Simulation summary

* LiSeAsS (Cm), (010) surface, 10.6 Å film: HSEsol surface ionization potential 5.6 eV
* CaCd2P2 (P-3m1), (10-11) surface, ending in Cd over P, from the bulk band edges: DFT-r2SCAN surface ionization potential 4.1 eV
* nickel(IV) oxide (NiO2) (P63mc), (0001)-oriented surface, terminated by O over Ni, from the bulk band edges: r2SCAN+U+rVV10 surface ionization potential 8.8 eV
* IrCoCa3O6(10-11) surface (R-3c), terminated by Ca over O, from the bulk band edges: DFT-HSE06 surface ionization potential 4.9 eV